Crystal	Space group	System	Method	Cleaving energy [J m⁻²]
rhombohedral Ga2SeS	R3m, #160	two-dimensional (2D) nanosheet, 3-layer stack	MACE-MPA-0+D3(BJ) (machine-learned potential)	0.3
hexagonal Al2SeS	P63mc, #186	two-dimensional (2D) nanosheet, 1-layer slab	PBE+D3(BJ)	0.3
trigonal HfSeTe	P3m1, #156	two-dimensional (2D) nanosheet, 1-layer slab	PBE+D3(BJ)	0.5
monoclinic W2MoS3Se3	Cm, #8	two-dimensional (2D) nanosheet, 2-layer stack	PBE+D3(BJ)	0.6